Computed values

| Crystal | Symmetry | System | Theory | Formation energy with Fermi level in mid gap [eV] |
|---|---|---|---|---|
| inverse spinel Ga2MgO4 | Imma | H_i, growth conditions giving the lowest defect formation energy | r²SCAN with HSE06 band edges | 0.64 |
| Bi4Mg5Ba | P-3m1 | Al_Mg, Wyckoff 2d, x = 1/3, y = 2/3, z = 0.2, chemical potentials most favourable to this defect | r²SCAN+rVV10 with HSE06 band edges | 0.37 |